Computed values

Formula  Space group  Method  Powder d_eff [pm/V]  Largest nonlinear optical coefficient d with fundamental and second harmonic polarised in the same direction [pm/V]  Miller coefficient [pm/V]
In2AlF9  P321, No. 150  r²SCAN  0.06  0.08  0.062